DFT results

r²SCAN+rVV10 predicts that P63/mmc WB2(0001) on P-6m2 GaSe(0001) (remark: this method failed a lab check: work of separation) has a work of interfacial separation of 1.02 J/m^2. r2SCAN gives the (110) surface of LiGaSn2N4 [I-42m] (remark: may be polar) a specific surface energy of 2.09 J/m^2. r2SCAN gives Y3Pt4Ge13 [Cc] a formation energy per atom of -0.52 eV atom⁻¹. r²SCAN+rVV10 gives Sr2SiSe4 [P21/m] a formation energy relative to the convex hull of 0.0 meV atom⁻¹, a cohesive energy per atom of 4.40 eV atom⁻¹ and a density of 4.48 g/cc. r2SCAN predicts that Sr3P2 [I-42d] has a clamped-ion dielectric permittivity ε(∞) of 8.11. r2SCAN predicts that MnSn [P63/mmc] has a compression modulus of 66 GPa. r²SCAN+rVV10 gives the (201) surface of KCaAgSnO4 [P21/c] a specific surface energy of 0.95 J/m^2. r2SCAN predicts that ScNb2Ru3 [P4/mmm] has an unscreened plasma frequency of 3.87 eV, a root-mean-square Fermi velocity of 4.05 ×10⁵ m/s, a ρλ of 15.1 ×10⁻¹⁶ Ω m², a plasma frequency along the direction where it is lowest of 2.36 eV, an ωp,max of 4.43 eV and a ρ × λ (best axis) of 11.6 ×10⁻¹⁶ Ω m².